Computed values

## δ1-molybdenum mononitride
vdW-DF-cx results
volume of the conventional unit cell (2 atoms): 19.93 Å³

## SiSe (space group Pnma)
optB86b-vdW results
volume of the conventional unit cell (Z = 4): 166.3 Å³